{"compound": "Hf1 Se1 Te3 V1", "space_group": "Pm, No. 6", "method": "rVV10", "remark": "another spin order may be lower", "magnetic moment [μB per formula unit]": 1.33}
{"compound": "Ca4 Fe6 O13", "space_group": "I-43m, No. 217", "method": "r²SCAN+U", "magnetic moment [μB per formula unit]": 0.00}
{"compound": "Pt1 W3", "space_group": "P21/m, No. 11", "method": "DFT (r2SCAN)", "magnetic moment [μB per formula unit]": 0.00}
{"compound": "B1 Ca1 Pt3", "space_group": "P4mm, No. 99", "method": "DFT (r2SCAN)", "magnetic moment [μB per formula unit]": 0.00}